DFT results

[r2SCAN+U] Ni₃CaCs₄F₁₂ (No. 166): effective mass of electrons = 46.00 m0
[r2SCAN+rVV10] EuYAgTe3 (Cmcm): effective mass of electrons = 0.74 m0
[LDA] tetrabromomethane phase II, P = 8 GPa: effective mass of electrons = 1.47 m0
[r2SCAN] Cu₂UO₁₀As₂ (No. 12): effective mass of electrons = 4.60 m0
[r2SCAN+rVV10] C₁₂H₄O₂S₅ (No. 2): effective mass of electrons = 2.80 m0
[r2SCAN+U] VNaSi₂O₆ pyroxene: effective mass of electrons = 32.00 m0
[r2SCAN] Ba2NdCu2NbO8 (P4/mmm): effective mass of electrons = 0.98 m0
[HLE17] calcium hafnium oxide (No. 148): effective mass of electrons = 1.87 m0
[r2SCAN] K2NiF4-type dicalcium germanate (No. 139): effective mass of electrons = 0.44 m0
[r2SCAN+rVV10] Cs4HBr2F (P2/m): effective mass of electrons = 0.67 m0
[PBEsol] ScTeH (No. 187) (remark: doubtful): effective mass of electrons = 0.30 m0
[r2SCAN+rVV10] Tc₂KO₂F₉ (No. 13): effective mass of electrons = 13.00 m0
[r2SCAN] CuScCaSe₃ (No. 11) (remark: doubtful): effective mass of electrons = 0.53 m0
[mBJ] carborundum (No. 156), uniaxially strained by -2% along [11̄00]: effective mass of electrons = 0.40 m0 [measured: unstrained SiC (α, P63mc): electron mass 0.6 m_e (averaged effective mass)]
[r2SCAN+rVV10] PbSrNa₂Cl₆ (No. 146): effective mass of electrons = 1.30 m0
[r2SCAN+rVV10] C4H2O4Pb (P21/c): effective mass of electrons = 3.00 m0
[r2SCAN] TaMgLaSrO₆ (No. 216): effective mass of electrons = 6.70 m0
[r2SCAN] delafossite InAgO2 (R-3m), +1.12% shear strain between [1-100] and [11-20]: effective mass of electrons = 0.32 m0
[r2SCAN+rVV10] AsPSe₄ (No. 15): effective mass of electrons = 0.93 m0
[r2SCAN+rVV10] SrAs (No. 189): effective mass of electrons = 0.23 m0
[r2SCAN] Al4TeSe5 (C2): effective mass of electrons = 0.11 m0
[r2SCAN+rVV10] C₁₀H₁₀Cl₂N₂S₂Zn (No. 15): effective mass of electrons = 5.20 m0
[PBEsol] TiAu₃NaTe₄ (No. 215): effective mass of electrons = 0.28 m0
[r2SCAN] potassium aluminium hydride (No. 88): effective mass of electrons = 0.73 m0
[r2SCAN+rVV10] chlorothiazide form I (C₇H₆O₄N₃S₂Cl): effective mass of electrons = 6.30 m0
[r2SCAN] SrGa2Ge2O8 (P21/c): effective mass of electrons = 0.42 m0
[r2SCAN] GaKH₂ (No. 63): effective mass of electrons = 0.15 m0
[LDA] Ir4P4Te3S (R3): effective mass of electrons = 0.58 m0
[r2SCAN] HgZnPdF6 (P-31c): effective mass of electrons = 0.49 m0
[r2SCAN+U] Cr₃MnNa₃O₈ (No. 166): effective mass of electrons = 2.00 m0
[r2SCAN+rVV10] HgNdCsSe₃ (No. 63): effective mass of electrons = 0.29 m0
[r2SCAN+rVV10] C₁₇H₁₆O₄ (No. 1): effective mass of electrons = 6.50 m0